Simulation summary

## PtSe$_{2}$(0001) grown on TmAu(111)
r2SCAN+rVV10 results
work of interfacial separation: 2.74 J m⁻²
shortest nearest-neighbor distance across the interface: 2.68 Å
contact potential difference (CPD): 2.26 eV

## rhombohedral GeTe(11$\bar{2}$0) grown on Rb$_{2}$HgO$_{2}$(001)
r2SCAN+rVV10 results
work of interfacial separation: 0.223 J m⁻²
shortest nearest-neighbor distance across the interface: 3.73 Å
interface dipole barrier: 1.31 eV

## Mg$_{3}$NF$_{3}$(100) grown on LiBr(100)
r2SCAN+rVV10 results
work of interfacial separation: 0.544 J m⁻²
shortest nearest-neighbor distance across the interface: 2.04 Å
interface dipole barrier: -1.03 eV

## Pb$_{3}$O$_{4}$(100) grown on AlAs(110)
r2SCAN+rVV10 results
work of interfacial separation: 1.47 J m⁻²
shortest nearest-neighbor distance across the interface: 1.74 Å
interface dipole barrier: -0.07 eV

## P63/mcm Ti5Si3(10-11) on R-3m NaInSe2(01-12)
r2SCAN+rVV10 results
remark: this method failed a lab check: work of separation
work of interfacial separation: 2.22 J m⁻²

## I4/mcm Ni2B(101) on Fm-3m ScN(100)
r2SCAN+rVV10 results
remark: this method failed a lab check: work of separation
work of interfacial separation: 2.62 J m⁻²

## V$_{5}$Si$_{3}$(100) grown on Ca$_{3}$SnO(100)
r2SCAN+rVV10 results
remark: this method failed a lab check: work of separation
work of interfacial separation: 2.37 J m⁻²

## Ir(001) deposited on In$_{2}$O$_{3}$(110) (bixbyite type)
r2SCAN+rVV10 results
remark: this method failed a lab check: a work of adhesion's change between two substrates
work of separation (WoS): 2.25 J m⁻²
work of adhesion (capped at twice the metal surface energy): 2.25 J m⁻²
Young's contact angle: 112 °

## P63/mmc MoTe2(0001) on Pnnm CaCl2(010)
r2SCAN+rVV10 results
work of interfacial separation: 0.175 J m⁻²
shortest nearest-neighbor distance across the interface: 3.53 Å
interface dipole barrier: -0.498 eV

## Ag(001) on Pt2Si(112) (ThH2 structure)
r2SCAN+rVV10 results
work of separation (WoS): 2.38 J m⁻²
work of adhesion (capped at twice the metal surface energy): 2.38 J m⁻²
Young's contact angle: 33 °
interfacial separation: 2.23 Å

## P-62m Pt2Ge(10-10) on I-42d CuPN2(110)
r2SCAN+rVV10 results
remark: this method failed a lab check: work of separation
work of interfacial separation: 2.08 J m⁻²

## TlCl(110) grown on CuAlSe$_{2}$(110)
r2SCAN+rVV10 results
work of interfacial separation: 0.55 J m⁻²
shortest nearest-neighbor distance across the interface: 2.25 Å
interface dipole barrier: -1.47 eV

## P63/mmc Pm(0001) on Fm-3m Au(111)
r2SCAN+rVV10 results
work of interfacial separation: 3.20 J m⁻²
shortest nearest-neighbor distance across the interface: 2.75 Å
contact potential difference (CPD): -1.91 eV

## LiCl(100) grown on LiRhO$_{2}$(0001)
r2SCAN+rVV10 results
work of interfacial separation: 0.606 J m⁻²
shortest nearest-neighbor distance across the interface: 1.94 Å
interface dipole barrier: 1.82 eV

## InSe(0001) (P6$_{3}$/mmc) grown on SiO$_{2}$(001) (P4$_{1}$2$_{1}$2)
r2SCAN+rVV10 results
work of interfacial separation: 0.68 J m⁻²
shortest nearest-neighbor distance across the interface: 2.16 Å
interface dipole barrier: -2.41 eV

## P63/mmc MoS2(0001) on P63/m Ca5P3O12F(0001)
r2SCAN+rVV10 results
work of interfacial separation: 0.31 J m⁻²
shortest nearest-neighbor distance across the interface: 2.99 Å
interface dipole barrier: 0.09 eV

## R-3 BiI3(0001) on P63/mmc LaSeF(0001)
r2SCAN+rVV10 results
work of interfacial separation: 0.202 J m⁻²
shortest nearest-neighbor distance across the interface: 3.22 Å
interface dipole barrier: -0.123 eV

## tetragonal YSi$_{2}$(001) grown on PdCoO$_{2}$(0001), fit 3
r2SCAN+rVV10 results
work of interfacial separation: 4.84 J m⁻²
shortest nearest-neighbor distance across the interface: 2.17 Å
contact potential difference (CPD): 0.104 eV

## La(001) on C(001) (diamond structure)
r2SCAN+rVV10 results
remark: this method failed its lab check
work of separation (WoS): 3.41 J m⁻²
work of adhesion (capped at twice the metal surface energy): 1.68 J m⁻²
Young's contact angle: 0 °
experimental value: La on C (graphite): work of adhesion = 1.22 J/m² (1173 K, liquid metal, contact angle)

## NbSi$_{2}$(0001) grown on rhombohedral InSe(0001)
r2SCAN+rVV10 results
remark: this method failed a lab check: work of separation
work of interfacial separation: 0.601 J m⁻²

## Te$_{2}$O$_{5}$(001) grown on NaScO$_{2}$(0001)
r2SCAN+rVV10 results
work of interfacial separation: 1.28 J m⁻²
shortest nearest-neighbor distance across the interface: 2.03 Å
interface dipole barrier: 5.42 eV

## ScAlN$_{2}$(010) [wurtzite (10-10)] grown on SrN$_{6}$(011)
r2SCAN+rVV10 results
work of interfacial separation: 0.851 J m⁻²
shortest nearest-neighbor distance across the interface: 2.35 Å
interface dipole barrier: -1.03 eV

## TiB(101) grown on Ta$_{2}$B(101)
r2SCAN+rVV10 results
work of interfacial separation: 4.17 J m⁻²
shortest nearest-neighbor distance across the interface: 2.19 Å
contact potential difference (CPD): -0.24 eV

## NiAl(110) deposited on ruthenium diboride-structured RuB$_{2}$(110)
r2SCAN+rVV10 results
work of separation (WoS): 3.49 J m⁻²
work of adhesion (capped at twice the metal surface energy): 3.49 J m⁻²
Young's contact angle: 42 °
interfacial separation: 1.57 Å